Q: What does PBEsol+SOC give for BaTaS3 (space group P63/mmc)?
A: The root-mean-square Fermi velocity is 0.45 ×10⁶ m/s, the Allen–Dynes logarithmically averaged phonon energy is 14 meV, the ħω̄_2 is 18 meV, the Eliashberg function moment 2∫ω α²F(ω) dω is 160 meV², the phonon energy ħω where cumulative λ(ω) reaches λ/2 is 16 meV and the ħω_max is 50 meV.

Task: estimate the r2SCAN result for MgRu6P4 (space group P-6m2).
Answer: root-mean-square Fermi velocity 0.39 ×10⁶ m/s, Allen–Dynes logarithmically averaged phonon energy 16 meV, ħω̄_2 22 meV, Eliashberg function moment 2∫ω α²F(ω) dω 210 meV², phonon energy ħω where cumulative λ(ω) reaches λ/2 17 meV and ħω_max 54 meV

Q: What does PBEsol+SOC give for ThRhGa (space group P-62m)?
A: The root-mean-square Fermi velocity is 0.37 ×10⁶ m/s, the Allen–Dynes logarithmically averaged phonon energy is 12 meV, the ħω̄_2 is 14 meV, the Eliashberg function moment 2∫ω α²F(ω) dω is 74 meV², the phonon energy ħω where cumulative λ(ω) reaches λ/2 is 13 meV and the ħω_max is 26 meV.

Task: estimate the r2SCAN result for beta-LiSn (space group I41/amd).
Answer: root-mean-square Fermi velocity 0.91 ×10⁶ m/s, Allen–Dynes logarithmically averaged phonon energy 11 meV, ħω̄_2 16 meV, Eliashberg function moment 2∫ω α²F(ω) dω 120 meV², phonon energy ħω where cumulative λ(ω) reaches λ/2 9.4 meV and ħω_max 36 meV